Calculated properties

vdW-DF3-opt2 run on orthorhombic tridymite (SiO2) (C222_1, No. 20) finished: volume of the unit cell = 346.8 Å³, number of formula units Z = 8
PET-MAD-S 1.6+D3(BJ) (machine-learned potential) run on CF4 (Fdd2) finished: volume of the unit cell (Z = 8) = 494.8 Å³
PET-OMat-S (machine-learned potential) run on MgScCuAg3 (R3m, No. 160) finished: volume of the unit cell (hexagonal axes, Z = 3) = 330.7 Å³
mBEEF run on Pd3Ga (Pm-3m, No. 221) finished: volume of the unit cell (Z = 1) = 57.46 Å³
DFT (r2SCAN) run on Sr2AlNbO6 (Fm-3m, No. 225) finished: volume of the unit cell (Z = 4) = 472.4 Å³
DFT (PBEsol) run on AlN finished: volume of the unit cell (4 atoms) = 41.88 Å³, volume per atom = 10.47 Å³
SevenNet-l3i5 (machine-learned potential) run on MoWS3 (Pm, No. 6) finished: volume of the unit cell = 166.7 Å³, number of formula units Z = 2
DFT (r2SCAN) run on M'-LuTaO4 (P2/c, No. 13) finished: volume of the unit cell = 142.7 Å³, number of formula units Z = 2